Calculated properties

1. tetragonal CrO6OsSr2 in I4/m: r²SCAN+U volumetric mass density 7.16 g/cm^3
2. talc-1A (H2Mg3O12Si4): r²SCAN+rVV10 mean onsite force constant of the magnesium atoms 202 N/m, mean onsite force constant of the hydrogen atoms 289 N/m, mean onsite force constant of the silicon atoms 760 N/m, mean onsite force constant of the oxygen atoms 377 N/m
3. orthorhombic Al4NiPt2Rh in Cmmm: GGA-PBEsol (remark: without LO-TO splitting) highest-frequency Γ mode without LO–TO splitting 367 cm^-1
4. orthorhombic CsTlBr4 (cesium tetrabromothallate) in P2_12_12_1: HSE high-frequency dielectric constant ε_∞ 3.44, refractive index 1.86, linear birefringence 0.013, reflectivity below the band gap 0.090, electronic polarisability 23.6 Å³ per formula unit
5. cubic SSnTe in F-43m: GGA-PBEsol (remark: without LO-TO splitting) highest-frequency Γ mode without LO–TO splitting 290 cm^-1
6. hexagonal BCaPt4 in P6/mmm: r²SCAN interband part of Im ε(ω) at a photon energy of 0.5 eV 59, interband part of Im ε(ω) at a photon energy of 0.75 eV 42, interband part of Im ε(ω) at a photon energy of 1 eV 36, interband part of Im ε(ω) at a photon energy of 1.25 eV 36, interband part of Im ε(ω) at a photon energy of 1.5 eV 25, interband part of Im ε(ω) at a photon energy of 2 eV 19
7. monoclinic AuBa3O in C2/m: r²SCAN+rVV10 absorption cross section per unit volume of a small sphere in water from 400 to 700 nm 39 μm²/μm³, absorption cross section per unit volume of a small sphere in water from 700 to 1350 nm 12 μm²/μm³
8. tetragonal AlCo2Fe in P4/mmm: r²SCAN elastic constant C11 314 GPa, elastic constant C12 144 GPa, elastic constant C13 143 GPa, elastic constant C33 303 GPa, elastic constant C44 155 GPa, elastic constant C66 149 GPa
9. monoclinic NaSb in P2_1/c, r2SCAN+rVV10 optimized structure: an optimally tuned hybrid with spin-orbit coupling theoretical direct band gap 1.14 eV; vs measured: band gap = 0.82 eV
10. monoclinic CoCrO6Pt in C2/c: HSE theoretical VBM–CBM gap 0.00 eV
11. hexagonal C2SeSnZr4 in P-6m2: MACE-MPA-0 (machine-learned potential) lowest q = 0 optical phonon frequency ν_opt (minus sign if imaginary) 70.12 cm^-1
12. monoclinic Li3O4Re in P2/c: r²SCAN E_f -2.03 eV/atom